Calculated properties

With DFT (r2SCAN), we obtain for TlCuTiSe$_{3}$ [#11] a m*$_{h}$,b of 0.42 m_0, a m*$_{h}$ (3° off [101]) of 1.3 m_0 and a m*$_{h}$ (14° off [10−1]) of 22 m_0.
With r2SCAN+rVV10, we obtain for Pb$_{3}$S$_{2}$Cl$_{2}$ [#12] a valence-band hole effective mass at an angle of 14° to the reciprocal axis c* of 0.29 m_0, a m*$_{h}$,b of 1.2 m_0 and an effective mass of holes at 14° to the a-axis of 1.2 m_0.
With DFT (r2SCAN), we obtain for CuMg$_{2}$(AsO$_{4}$)$_{2}$ [#2] an effective mass of holes at 2° to the a-axis of 5.1 m_0.
With r2SCAN+rVV10, we obtain for C12H15NO6 [P21] a m*$_{h}$,b of 19 m_0 and a m*$_{h}$ (9° off [101]) of 41 m_0.
With r2SCAN+rVV10, we obtain for Ca2(O2)Cl2 [C2/m] an effective hole mass parallel to a of 1.4 m_0 and a m*$_{h}$,b of 2.8 m_0.
Calculations on EuRuO$_{4}$ [#60] with DFT (r2SCAN) yield an effective hole mass parallel to a of 7.2 m_0, a m*$_{h}$,b of 7.2 m_0 and a hole effective mass along [001] of 7.5 m_0.
With r2SCAN+rVV10, we obtain for MgSnF$_{4}$ [#5] a m*$_{h}$,b of 0.69 m_0, a hole effective mass at 5° from the c axis of 2.3 m_0 and a hole mass 5° off the bc-plane normal of 26 m_0.
Calculations on C32H22F10N2O6 [P-1] with r2SCAN+rVV10 yield a m*$_{h}$ (26° off [111]) of 4.2 m_0, a m*$_{h}$ (17° off [1−1−1]) of 6.2 m_0 and a m*$_{h}$ (26° off [1−11]) of 32 m_0.
Calculations on Cs3KTe4 [Immm] with r2SCAN+rVV10 yield a m*$_{h}$,b of 1.4 m_0, an effective hole mass parallel to a of 3.0 m_0 and a hole effective mass along [001] of 3.2 m_0.
Calculations on C14H10CdN12S2 [P21/c] with r2SCAN+rVV10 yield a hole effective mass along [001] of 2.1 m_0 and a m*$_{h}$,b of 4.2 m_0.
With DFT (r2SCAN), we obtain for Rb$_{3}$AuSn$_{4}$ [#59] a hole effective mass along [001] of 0.19 m_0 and an effective hole mass parallel to a of 0.98 m_0.
Calculations on La$_{4}$NiAl$_{3}$O$_{12}$ [#139] with r2SCAN+U yield a hole effective mass in the ab plane of 1.5 m_0.